| formula | symmetry | functional | isochoric specific heat capacity (298 K) [J g⁻¹ K⁻¹] |
|---|---|---|---|
| MgZrN2 | R-3m | DFT (r2SCAN) | 0.529 |